First-principles data

We ran r2SCAN+rVV10 on C7H9Cl3GaN in P-1 and found that its field gradient Vzz (N) is -3.53 ×10²¹ V/m², its field gradient's asymmetry (N) is 0.27, its quadrupole coupling size (N) is 1.74 MHz, its highest NQR line (N) is 1.42 MHz, its field gradient Vzz (Ga) is -1.02 ×10²¹ V/m² and its field gradient's asymmetry (Ga) is 0.35.
When NbFeB in Pnma is calculated with r2SCAN meta-GGA, the field gradient Vzz (Nb) is 1.74 ×10²¹ V/m², the field gradient's asymmetry (Nb) is 0.58, the quadrupole coupling size (Nb) is 13.5 MHz, the highest NQR line (Nb) is 2.19 MHz, the field gradient Vzz (Fe) is 1.59 ×10²¹ V/m² and the field gradient's asymmetry (Fe) is 0.53.
We ran r2SCAN meta-GGA on AuSc₂NpO₈ in C2/m and found that its field gradient Vzz (Sc) is -3.09 ×10²¹ V/m², its field gradient's asymmetry (Sc) is 0.44, its quadrupole coupling size (Sc) is 16.4 MHz and its highest NQR line (Sc) is 3.45 MHz.
We ran r2SCAN+rVV10 on NaCmTe2 in R-3m and found that its field gradient Vzz (Na) is -0.035 ×10²¹ V/m², its field gradient's asymmetry (Na) is 0.00, its quadrupole coupling size (Na) is 0.088 MHz, its highest NQR line (Na) is 0.044 MHz, its field gradient Vzz (Te) is -0.27 ×10²¹ V/m² and its field gradient's asymmetry (Te) is 0.17.